According to DFT-r2SCAN, recoil-free γ-ray resonance absorption by iridium-193 in YNiIr₂Si₂ [Imma, #74] has a chemical isomer shift of Ir relative to iridium metal of -0.19 mm/s.
According to DFT-r2SCAN, recoil-free γ-ray resonance absorption by iridium-193 in ThCr2Si2-type CeIr₂Si₂ has a chemical isomer shift of Ir relative to iridium metal of -0.04 mm/s.
At the DFT-r2SCAN level, recoil-free γ-ray resonance absorption by iridium-193 in Zr₂Rh₄Ir₂B [I4/mmm, #139] shows a chemical isomer shift of Ir relative to iridium metal of 0.65 mm/s.
According to DFT-r2SCAN, recoil-free γ-ray resonance absorption by iridium-193 in VFeIrGa [F-43m, #216] has a chemical isomer shift of Ir relative to iridium metal of 0.75 mm/s.
According to DFT-r2SCAN, recoil-free γ-ray resonance absorption by iridium-193 in ordered IrIn₀.₅Al₀.₅ [P4/mmm, #123] has a chemical isomer shift of Ir relative to iridium metal of -0.85 mm/s.
According to DFT-r2SCAN, recoil-free γ-ray resonance absorption by iridium-193 in Y₅IrZn₄ [P4/mmm, #123] has a chemical isomer shift of Ir relative to iridium metal of 1.63 mm/s.
According to DFT-r2SCAN, recoil-free γ-ray resonance absorption by iridium-193 in Sr₂RhIr₂ [Immm, #71] has a chemical isomer shift of Ir relative to iridium metal of 2.28 mm/s.
At the DFT-r2SCAN level, recoil-free γ-ray resonance absorption by iridium-193 in Ti₃IrCu₂ [Cmmm, #65] shows a chemical isomer shift of Ir relative to iridium metal of 1.75 mm/s.
At the DFT-r2SCAN level, recoil-free γ-ray resonance absorption by iridium-193 in Cr₃Rh₃Ir₂ [Immm, #71] shows a chemical isomer shift of Ir relative to iridium metal of 0.94 mm/s.
According to DFT-r2SCAN, recoil-free γ-ray resonance absorption by iridium-193 in SrIr₄Ge₆ [I-42m, #121] has a chemical isomer shift of Ir relative to iridium metal of -0.31 mm/s.
According to DFT-r2SCAN, recoil-free γ-ray resonance absorption by iridium-193 in SrIrO₃ [R-3c, #167] has a chemical isomer shift of Ir relative to iridium metal of -1.39 mm/s.
At the DFT-r2SCAN level, recoil-free γ-ray resonance absorption by iridium-193 in MnNiIr₂ [I4/mmm, #139] shows a chemical isomer shift of Ir relative to iridium metal of 0.75 mm/s.
According to DFT-r2SCAN, recoil-free γ-ray resonance absorption by iridium-193 in Mg₄IrZn [I4/mcm, #140] has a chemical isomer shift of Ir relative to iridium metal of 0.74 mm/s.
According to DFT-r2SCAN, recoil-free γ-ray resonance absorption by iridium-193 in LaIr₂PdAl₄ [R-3m, #166] has a chemical isomer shift of Ir relative to iridium metal of 0.50 mm/s.
According to DFT-r2SCAN, recoil-free γ-ray resonance absorption by iridium-193 in Sc₃CoIr₂Sn₃ [P-62m, #189] has a chemical isomer shift of Ir relative to iridium metal of 0.49 mm/s.
At the DFT-r2SCAN level, recoil-free γ-ray resonance absorption by iridium-193 in Nb₄Mo₃Ir [Pmmm, #47] shows a chemical isomer shift of Ir relative to iridium metal of 1.49 mm/s.